First-principles data

According to Boltzmann equation in r²SCAN+U, Mo2MgLa4O12 in P-1 has an off-diagonal share of the phonon thermal conductivity at room temperature in an r2SCAN+U BTE calculation of 18.16 % and an average frequency-normalised phonon broadening at room temperature at the r2SCAN+U level of 4.0 %.